Calculated properties

K2Te4TlU (#10)
functional: r2SCAN+rVV10
volume of the conventional unit cell: 294.6 Å³
number of atoms in the cell: 8

ZrSi (Pm-3m)
functional: DFT-LDA
cell volume V (2 atoms): 34.61 Å³
volume per atom: 17.31 Å³

sanmartinite (O4WZn)
functional: CHGNet 0.3.0 (machine-learned potential)
cell volume: 138.8 Å³
number of atoms in the cell: 12

As8MoNb2Ta (#6)
functional: PET-OMat-S (machine-learned potential)
volume of the conventional unit cell (Z = 1): 218.0 Å³

Li2S3Zr (#2)
functional: r2SCAN meta-GGA
unit cell volume: 640.8 Å³
number of formula units Z: 6
volume per atom: 17.80 Å³

Bi16Ca16CuMg7 (#1)
functional: r2SCAN+rVV10
cell volume: 1217 Å³
number of formula units Z: 1

NiO3Yb perovskite (#14)
functional: r2SCAN+U
volume of the conventional unit cell (20 atoms): 207.2 Å³

Al4AsP3 (#38)
functional: DFT (PBEsol)
unit cell volume: 337.5 Å³
number of formula units Z: 2

Zr5RuSb3 (P63/mcm)
functional: DFT (PBE)
unit cell volume (18 atoms): 386.1 Å³

Pd4Cu3Ge (I4/mmm)
functional: r2SCAN meta-GGA
cell volume V (Z = 2): 216.4 Å³
volume per atom: 13.52 Å³

AsIn2Sb (#115)
functional: DFT (PBEsol)
unit-cell volume (4 atoms): 125.6 Å³
volume per atom: 31.39 Å³

Br2Cd3Se2 (#115)
functional: r2SCAN+rVV10
cell volume V: 211.9 Å³
number of formula units Z: 1
volume per atom: 30.27 Å³

AsMg3Sb (#67)
functional: DFT (PBEsol)
unit-cell volume (20 atoms): 518.0 Å³
volume per atom: 25.90 Å³

Co4Fe5TiVW (#1)
functional: PET-OMat-S (machine-learned potential)
conventional cell volume (12 atoms): 138.2 Å³
volume per atom: 11.52 Å³

cubic O3PbZr
functional: DFT (PBEsol)
cell volume V (Z = 1): 71.11 Å³

cubic Ag2O (#224)
functional: MACE-MPA-0 (machine-learned potential)
volume of the conventional unit cell: 112.9 Å³
number of formula units Z: 2

Sr3Pd2Sb3 (Cmcm)
functional: r2SCAN meta-GGA
volume of the conventional unit cell: 870.1 Å³
number of formula units Z: 4
volume per atom: 27.19 Å³

GeLi2MoS6 (#148)
functional: PET-MAD-S 1.6 (machine-learned potential)
cell volume (hexagonal axes): 528.4 Å³
number of formula units Z: 3

AsBiRb4Sb4 (#42)
functional: r2SCAN meta-GGA
unit-cell volume: 1719 Å³
number of formula units Z: 4

Ge2LuPd5 (#71)
functional: PET-OMat-S (machine-learned potential)
unit-cell volume (16 atoms): 275.1 Å³

ErMg4Sr (#119)
functional: DFT (PBEsol)
volume of the conventional unit cell: 338.9 Å³
number of formula units Z: 2
volume per atom: 28.24 Å³

Ge2Rh2Sr (#139)
functional: HSE06 hybrid DFT
cell volume: 189.1 Å³
number of formula units Z: 2

Hg3PbSe3Te (#25)
functional: r2SCAN meta-GGA
cell volume: 268.4 Å³
number of formula units Z: 1

BaO2SSn (#123)
functional: SevenNet-l3i5 (machine-learned potential)
volume of the unit cell: 92.27 Å³
number of atoms in the cell: 5
volume per atom: 18.45 Å³

AlB4P5 (#160)
functional: DFT-LDA
volume of the conventional unit cell (hexagonal axes, 30 atoms): 382.5 Å³

Hf2Si2Ti (#127)
functional: PET-OMat-S (machine-learned potential)
cell volume (Z = 2): 172.7 Å³

Mg2SbH (R-3m)
functional: r2SCAN meta-GGA
cell volume V (hexagonal axes): 313.1 Å³
number of formula units Z: 3
volume per atom: 26.09 Å³

LaCuOSe (P4/nmm)
functional: DFT (PBE)
volume of the conventional unit cell (Z = 2): 147.0 Å³

B4Ru (#59)
functional: r2SCAN meta-GGA
unit-cell volume: 80.70 Å³
number of formula units Z: 2

NbSi (#225)
functional: DFT (PBEsol)
unit cell volume: 132.5 Å³
number of formula units Z: 4

Co5Ga8 (#123)
functional: r2SCAN meta-GGA
cell volume: 179.7 Å³
number of atoms in the cell: 13

Bi3O7Pt (#20)
functional: r2SCAN meta-GGA
unit cell volume: 622.2 Å³
number of formula units Z: 4